Simulation summary

crystal	space group	theory	energy above the hull (EAH) [meV/atom]	cohesive energy [eV atom⁻¹]	DOS at the Fermi level [per eV per atom]	bare linear specific-heat coefficient γ_b [mJ/(mol K²)]	calculated density [g/cc]	spin-orbit-corrected formation energy per atom [eV atom⁻¹]
Sc2Au3Zn	P-3m1	DFT (r2SCAN)	64	4.01	0.48	6.84	11.4	-0.729